First-principles data

Within r2SCAN+U, Mn₃OF₅ (space group P1, triclinic) is found to have an effective hole mass along a direction 8 degrees from the crystallographic b axis of 13 m₀ and a hole effective mass at 11 degrees from the crystallographic a direction of 33 m₀.